HSEsol run on Ga4AlSb3As2 (space group Imm2) finished: conventional cell volume = 515.6 Å³, number of atoms in the cell = 20
PBEsol run on MgHg2Zn5S8 (space group P3m1) finished: cell volume = 336.6 Å³, number of formula units Z = 1, volume per atom = 21.04 Å³
r2SCAN+rVV10 run on Cd2TeSe (space group P-4m2) finished: volume of the conventional unit cell = 125.6 Å³, number of formula units Z = 1
r2SCAN run on Ca2CuO2Br (space group R-3m) finished: cell volume (hexagonal axes) = 344.4 Å³, number of atoms in the cell = 18
HSE06 run on Sr3Ga2O6 (space group P2_1/c) finished: unit-cell volume = 756.4 Å³, number of formula units Z = 4
PBE run on Al5PAs3Sb (space group Imm2) finished: unit cell volume = 483.9 Å³, number of formula units Z = 2, volume per atom = 24.20 Å³
HISS run on MoAg7 (space group I4/mmm) (remark: not the ground state) finished: volume of the conventional unit cell = 292.7 Å³, number of formula units Z = 2, volume per atom = 18.29 Å³
WC run on BSbO4 (space group I-4) finished: cell volume (12 atoms) = 158.8 Å³
r2SCAN run on Mg2Ge (dimagnesium germanide) (space group P-62m) finished: unit cell volume = 178.9 Å³, number of atoms in the cell = 9, volume per atom = 19.87 Å³
r2SCAN run on LaB4C4 (space group P-6m2) finished: unit cell volume = 117.1 Å³, number of atoms in the cell = 9
r2SCAN+rVV10 run on C16H8F4I2N4 (space group P-1) finished: conventional cell volume = 412.4 Å³, number of formula units Z = 1, volume per atom = 12.13 Å³
SevenNet-0 (machine-learned potential) run on baddeleyite titania finished: cell volume V (Z = 4) = 119.1 Å³
r2SCAN run on LuCuO2 (space group R-3m) finished: unit cell volume (hexagonal axes, 12 atoms) = 173.6 Å³
PBEsol run on Gd3YCu2O8 (space group Amm2) finished: volume of the unit cell (Z = 2) = 346.9 Å³
vdW-DF-cx run on Ga2AlB2P5 (space group R3m) finished: cell volume V (hexagonal axes, Z = 3) = 512.7 Å³
HSEsol run on Cd4ZnO5 (space group R3m) finished: unit cell volume (hexagonal axes) = 447.3 Å³, number of atoms in the cell = 30, volume per atom = 14.91 Å³